First-principles data

When Ag4Cu2F9 [C2/c] is calculated with DFT-r2SCAN, the magnetization M is 0.20 μB/atom.
When Sr2CuAg2 [C2/m] is calculated with DFT-r2SCAN, the average Bader charge of Sr is 1.33 e, the average Bader charge of Cu is -0.62 e and the average Bader charge of Ag is -1.02 e.
We ran r²SCAN+SOC on K3GaH6 [Cmc21] and found that its r2SCAN Eg w/ SOC is 3.84 eV.
We ran DFT-r2SCAN on Al₃Ga₂InAs₄Sb₂ [Cm] (uniaxial strain ∥ [100]: +3%) and found that its lowest q = 0 optical phonon frequency ν_opt (minus sign if imaginary) is 47.30 cm-1.